DFT results

formula	symmetry	functional	remark	magnetization M [Bohr magnetons per atom]
1T-FeI2	-	r²SCAN+rVV10	the magnetic order is undecided	0.00
BaY6Si3B6O24F2	P3m1	r2SCAN	-	0.00
Lu15W8TcO48	P1	r2SCAN	the magnetic order is undecided	0.03
monoclinic UTi2O6	C2/m	r²SCAN+U	-	0.22
La2TiO5	C2/m	r2SCAN	-	0.00
GdAuF6	R-3	PBEsol+U	-	0.87
monoclinic CsFePuS3	P2_1/m	r²SCAN+rVV10	-	0.17
Sr3GaAlP4	C2	r²SCAN+rVV10	-	0.00
rhombohedral Al2Si5C5N2	R3m	r²SCAN+rVV10	-	0.00
rhombohedral Ag2NiO2	R-3m	r²SCAN+U	-	0.00
monoclinic FeN4	C2/m	r2SCAN	-	0.00
rhombohedral ScInGaCrO6	R3	r2SCAN	-	0.30